Calculated properties

Formula & Space group & Functional & Remark & Lowest ω_opt(Γ) (< 0 if imaginary) [cm⁻¹] \\
\hline
Pt3Ag2 & P-3m1 & PBEsol & - & 33.21 \\
CsCdZn3As3 & Pmm2, orthorhombic & r²SCAN & - & -75.28 \\
A15 V3Al & - & r²SCAN & doubtful & 61.61 \\
Ti3Ir3Ge2Si & P-62m, hexagonal & PET-OMat-S (machine-learned potential) & - & -44.13 \\